DFT results

compound, space group, method, result
Pr2O3, Ia-3, r²SCAN, Froehlich coupling parameter of the electron polaron 1.96; stabilisation energy of the electron polaron 131 meV; electron polaron mass 0.81 m_e; mean LO phonon frequency ωLO 65 meV
Nb4Ti2Ba7O21, "R-3m, #166", r²SCAN, Froehlich coupling parameter of the electron polaron 4.36; stabilisation energy of the electron polaron 288 meV; mean LO phonon frequency ωLO 63 meV
IrSiTe, P21/c, r²SCAN, Froehlich coupling parameter of the electron polaron 0.332; stabilisation energy of the electron polaron 12 meV; electron polaron mass 1.3 m_e; hole polaron coupling constant (Froehlich alpha) 0.194; hole polaron binding energy 7.2 meV; m_pol (holes) 0.38 m_e
Cs2NaAsO4, P21/m, r²SCAN, Froehlich coupling parameter of the electron polaron 3.39; stabilisation energy of the electron polaron 112 meV; electron polaron mass 0.87 m_e; hole polaron coupling constant (Froehlich alpha) 13.6; mean LO phonon frequency ωLO 32 meV
dolomite CaMg(CO3)2, R-3, r²SCAN, Froehlich coupling parameter of the electron polaron 5.30; stabilisation energy of the electron polaron 351 meV; electron polaron mass 8.7 m_e; hole polaron coupling constant (Froehlich alpha) 12.0; mean LO phonon frequency ωLO 62 meV
Li7SbO6, R3, r²SCAN, Froehlich coupling parameter of the electron polaron 2.44; stabilisation energy of the electron polaron 203 meV; electron polaron mass 1.1 m_e; mean LO phonon frequency ωLO 80 meV
PbLiP3O9, "P-1, #2", r²SCAN, Froehlich coupling parameter of the electron polaron 5.92; hole polaron coupling constant (Froehlich alpha) 7.79; mean LO phonon frequency ωLO 48 meV
RuSr2H6, "Fm-3m, #225", r²SCAN, Froehlich coupling parameter of the electron polaron 2.55; stabilisation energy of the electron polaron 100 meV; electron polaron mass 1.2 m_e; mean LO phonon frequency ωLO 38 meV
AuRbSe, "Cmcm, #63", r2SCAN+rVV10 and r2SCAN, Froehlich coupling parameter of the electron polaron 1.72; stabilisation energy of the electron polaron 22 meV; electron polaron mass 0.51 m_e; hole polaron coupling constant (Froehlich alpha) 2.55; hole polaron binding energy 34 meV; m_pol (holes) 1.4 m_e
Ba2CN2F2, "P-3m1, #164", r²SCAN, Froehlich coupling parameter of the electron polaron 3.62; stabilisation energy of the electron polaron 158 meV; electron polaron mass 1.4 m_e; mean LO phonon frequency ωLO 41 meV
Li2NaBP2O8, "P-1, #2", r²SCAN, Froehlich coupling parameter of the electron polaron 2.54; stabilisation energy of the electron polaron 209 meV; electron polaron mass 0.96 m_e; hole polaron coupling constant (Froehlich alpha) 7.22; mean LO phonon frequency ωLO 79 meV
HfCl4, "P2/c, #13", r2SCAN+rVV10 and r2SCAN, Froehlich coupling parameter of the electron polaron 4.74; stabilisation energy of the electron polaron 143 meV; hole polaron coupling constant (Froehlich alpha) 4.57; hole polaron binding energy 133 meV; mean LO phonon frequency ωLO 28 meV
TiSc2CaO6, "R3, #146", r²SCAN, Froehlich coupling parameter of the electron polaron 7.04; hole polaron coupling constant (Froehlich alpha) 3.87; hole polaron binding energy 343 meV; mean LO phonon frequency ωLO 84 meV
SrAs2O6, P-31m, r²SCAN, Froehlich coupling parameter of the electron polaron 2.10; stabilisation energy of the electron polaron 138 meV; electron polaron mass 0.71 m_e; mean LO phonon frequency ωLO 64 meV
alpha-CsHF2, -, r²SCAN, Froehlich coupling parameter of the electron polaron 4.92; stabilisation energy of the electron polaron 237 meV; electron polaron mass 2.0 m_e; hole polaron coupling constant (Froehlich alpha) 12.7; mean LO phonon frequency ωLO 45 meV
Bi2Ni4Zr3Sb2, "I-42m, #121", r²SCAN, Froehlich coupling parameter of the electron polaron 0.155; stabilisation energy of the electron polaron 4.6 meV; electron polaron mass 0.63 m_e; hole polaron coupling constant (Froehlich alpha) 0.167; hole polaron binding energy 5.0 meV; m_pol (holes) 0.62 m_e